Calculated properties

Formula	Symmetry	expt.	Theory	Remark	Magnetization M [μB/atom]
Th4C3	R-3m	-	r2SCAN+D4	the magnetic order is undecided	0.08
4H-barium manganese trioxide	-	-	DFT (r2SCAN)	-	0.00
Ti3GaN2	#194	-	DFT (r2SCAN)	-	0.00
V9Se8	P1	-	DFT (r2SCAN)	-	0.00
Pt4Pr3	#148	-	DFT (r2SCAN)	4f moments left out	0.00
Li5AsS4Br2	#38	-	r2SCAN+rVV10	-	0.00
Ba2Sr2O7	#83	-	r2SCAN+rVV10	-	0.00
K6SbF12	#148	-	DFT (r2SCAN)	-	0.05
FrCoS2O8	#2	-	r2SCAN+U	-	0.00
Co13Ti3	#187	-	SOGGA	-	0.91
Ti3CoS6	#163	Ti3CoS6 (phase not stated): saturation moment per atom 0.05 μB (saturation moment, per intercalated metal atom)	DFT (r2SCAN)	-	0.00
TiScH3	#129	-	DFT (LDA)	-	0.00
Ti3GeC2	P63/mmc	-	B3LYP	-	0.00
InNi2CoB	#123	-	DFT (r2SCAN)	-	0.00
YFeGe2O7	C2/m	-	r2SCAN+U	-	0.00
RhFe3Y2Ge4	#115	-	DFT (r2SCAN)	-	0.88